Simulation summary

[DFT (r2SCAN)] gallium monoxide in #71, under an applied pressure of 4 GPa: longest O–neighbour distance in the first coordination sphere = 2.068 Å, (V − V0)/V0 = -3.532 %